Simulation summary

BLYP predicts that AlNbO4 [Cmcm] has a unit cell volume of 304.3 Å³, a number of atoms in the cell of 24 and a volume per atom of 12.68 Å³. DFT-HSE06 gives AlAuS2 [#156] a unit cell volume of 72.56 Å³ and a number of atoms in the cell of 4.